Simulation summary

With DFT (r2SCAN), we obtain for Nb4GeB2P in P-6m2 an interband ε2 (0.5 eV) of 29, an interband ε2 (0.75 eV) of 25, an interband ε2 (1 eV) of 27, an interband ε2 (1.25 eV) of 25, an interband ε2 (1.5 eV) of 24 and an interband ε2 (2 eV) of 22.
Calculations on YSc2Al2 in Cmcm with DFT (r2SCAN) yield an interband ε2 (0.5 eV) of 37, an interband ε2 (0.75 eV) of 26, an interband ε2 (1 eV) of 27, an interband ε2 (1.25 eV) of 29, an interband ε2 (1.5 eV) of 33 and an interband ε2 (2 eV) of 26.
With r2SCAN+rVV10, we obtain for Sr3Sn2N2 in P21/m an interband ε2 (0.5 eV) of 2.9, an interband ε2 (0.75 eV) of 2.8, an interband ε2 (1 eV) of 0.99, an interband ε2 (1.25 eV) of 1.9, an interband ε2 (1.5 eV) of 2.7 and an interband ε2 (2 eV) of 7.7.
Calculations on Lu3CdN in Pm-3m with DFT (r2SCAN) yield an interband ε2 (3 eV) of 12 and an interband ε2 (5 eV) of 4.9.
With DFT (r2SCAN), we obtain for SmRuAsO in P4/nmm an interband ε2 (3 eV) of 10 and an interband ε2 (5 eV) of 5.4.
Calculations on BaRhSb2 in Cmcm with r2SCAN+rVV10 yield an interband ε2 (3 eV) of 7.9 and an interband ε2 (5 eV) of 8.7.
With DFT (r2SCAN), we obtain for Ni8Ge2Si in Immm an interband ε2 (0.5 eV) of 73, an interband ε2 (0.75 eV) of 68, an interband ε2 (1 eV) of 47, an interband ε2 (1.25 eV) of 38, an interband ε2 (1.5 eV) of 31 and an interband ε2 (2 eV) of 16.
With DFT (r2SCAN), we obtain for MgPd2Au5 in Pbam an interband ε2 (0.5 eV) of 77, an interband ε2 (0.75 eV) of 65, an interband ε2 (1 eV) of 41, an interband ε2 (1.25 eV) of 28, an interband ε2 (1.5 eV) of 21 and an interband ε2 (2 eV) of 13.
With DFT (r2SCAN), we obtain for Ti3BTe in P21/m an interband ε2 (0.5 eV) of 61, an interband ε2 (0.75 eV) of 39, an interband ε2 (1 eV) of 28, an interband ε2 (1.25 eV) of 25, an interband ε2 (1.5 eV) of 24 and an interband ε2 (2 eV) of 19.
With DFT (r2SCAN), we obtain for CuInGa2 in Cmcm an interband ε2 (0.5 eV) of 117, an interband ε2 (0.75 eV) of 108, an interband ε2 (1 eV) of 81, an interband ε2 (1.25 eV) of 61, an interband ε2 (1.5 eV) of 43 and an interband ε2 (2 eV) of 22.
Calculations on Mg4Rh2Ag in R-3m with DFT (r2SCAN) yield an interband ε2 (0.5 eV) of 61, an interband ε2 (0.75 eV) of 65, an interband ε2 (1 eV) of 31, an interband ε2 (1.25 eV) of 27, an interband ε2 (1.5 eV) of 23 and an interband ε2 (2 eV) of 14.
Calculations on SrMg2ZnIn4 in R-3m with DFT (r2SCAN) yield an interband ε2 (0.5 eV) of 119, an interband ε2 (0.75 eV) of 118, an interband ε2 (1 eV) of 75, an interband ε2 (1.25 eV) of 43, an interband ε2 (1.5 eV) of 36 and an interband ε2 (2 eV) of 24.
Calculations on Ca2AuAs2 in C2/m with DFT (r2SCAN) yield an interband ε2 (3 eV) of 13 and an interband ε2 (5 eV) of 6.7.
With r2SCAN+rVV10, we obtain for YZrBi in P4/nmm an interband ε2 (0.5 eV) of 29, an interband ε2 (0.75 eV) of 20, an interband ε2 (1 eV) of 21, an interband ε2 (1.25 eV) of 19, an interband ε2 (1.5 eV) of 19 and an interband ε2 (2 eV) of 11.
Calculations on Ti3TaCo2 in P4/mmm with DFT (r2SCAN) yield an interband ε2 (3 eV) of 23 and an interband ε2 (5 eV) of 10.
With DFT (r2SCAN), we obtain for Sc3Au2Zn in P4/mmm an interband ε2 (0.5 eV) of 74, an interband ε2 (0.75 eV) of 35, an interband ε2 (1 eV) of 15, an interband ε2 (1.25 eV) of 13, an interband ε2 (1.5 eV) of 11 and an interband ε2 (2 eV) of 8.7.
With r2SCAN+rVV10, we obtain for Ba2Pt3AgSb4 in P-4m2 an interband ε2 (3 eV) of 10 and an interband ε2 (5 eV) of 7.2.
Calculations on Au2Zn in I4/mmm with DFT (r2SCAN) yield an interband ε2 (3 eV) of 5.6 and an interband ε2 (5 eV) of 4.4.
Calculations on Sr2Mg3InSn4 in P-4m2 with DFT (r2SCAN) yield an interband ε2 (3 eV) of 19 and an interband ε2 (5 eV) of 4.3.
Calculations on Ag3Al in Imm2 with DFT (r2SCAN) yield an interband ε2 (3 eV) of 7.9 and an interband ε2 (5 eV) of 3.8.
Calculations on Hf4AlAsN2 in P-6m2 with DFT (r2SCAN) yield an interband ε2 (0.5 eV) of 44, an interband ε2 (0.75 eV) of 36, an interband ε2 (1 eV) of 37, an interband ε2 (1.25 eV) of 29, an interband ε2 (1.5 eV) of 26 and an interband ε2 (2 eV) of 20.
With DFT (r2SCAN), we obtain for La2Pt4AuGa3 in P-4m2 an interband ε2 (0.5 eV) of 102, an interband ε2 (0.75 eV) of 60, an interband ε2 (1 eV) of 37, an interband ε2 (1.25 eV) of 27, an interband ε2 (1.5 eV) of 19 and an interband ε2 (2 eV) of 13.
With DFT (r2SCAN), we obtain for Pd3PtZn4 in Pmmm an interband ε2 (3 eV) of 8.8 and an interband ε2 (5 eV) of 6.8.
With DFT (r2SCAN), we obtain for La3YPt8 in R3m an interband ε2 (0.5 eV) of 71, an interband ε2 (0.75 eV) of 64, an interband ε2 (1 eV) of 45, an interband ε2 (1.25 eV) of 28, an interband ε2 (1.5 eV) of 29 and an interband ε2 (2 eV) of 26.
Calculations on Y3AuGe3 in C2/m with DFT (r2SCAN) yield an interband ε2 (0.5 eV) of 64, an interband ε2 (0.75 eV) of 49, an interband ε2 (1 eV) of 26, an interband ε2 (1.25 eV) of 17, an interband ε2 (1.5 eV) of 16 and an interband ε2 (2 eV) of 17.
Calculations on TaRh2Au in P4/mmm with DFT (r2SCAN) yield an interband ε2 (3 eV) of 34 and an interband ε2 (5 eV) of 8.0.
Calculations on LiRhPtGa in F-43m with DFT (r2SCAN) yield an interband ε2 (3 eV) of 11 and an interband ε2 (5 eV) of 6.0.
Calculations on Ca6PtAg in Amm2 with DFT (r2SCAN) yield an interband ε2 (0.5 eV) of 73, an interband ε2 (0.75 eV) of 49, an interband ε2 (1 eV) of 29, an interband ε2 (1.25 eV) of 16, an interband ε2 (1.5 eV) of 11 and an interband ε2 (2 eV) of 6.1.
Calculations on Ca2Ga3Si in Pmm2 with DFT (r2SCAN) yield an interband ε2 (0.5 eV) of 9.6, an interband ε2 (0.75 eV) of 5.4, an interband ε2 (1 eV) of 6.9, an interband ε2 (1.25 eV) of 7.8, an interband ε2 (1.5 eV) of 5.2 and an interband ε2 (2 eV) of 17.
Calculations on Co2GeS4 in Fd-3m with DFT (r2SCAN) yield an interband ε2 (3 eV) of 7.2 and an interband ε2 (5 eV) of 8.7.
Calculations on Ir2Si3 in P63/mmc with DFT (r2SCAN) yield an interband ε2 (3 eV) of 9.7 and an interband ε2 (5 eV) of 9.4.
With DFT (r2SCAN), we obtain for Zr4TcZn3 in P4/mmm an interband ε2 (3 eV) of 18 and an interband ε2 (5 eV) of 8.9.